{"compound": "rubidium palladium antimonide (Rb₂PdSb₂)", "space_group": "Cmcm", "method": "r²SCAN+rVV10", "average Bader volume of Rb [Å3]": 30.1, "average Bader volume of Pd [Å3]": 24.3, "average Bader volume of Sb [Å3]": 44.5}
{"compound": "calcite-type ScBO₃", "space_group": "R3̄c", "method": "r²SCAN", "average Bader volume of Sc [Å3]": 8.4, "average Bader volume of B [Å3]": 1.5, "average Bader volume of O [Å3]": 13.4}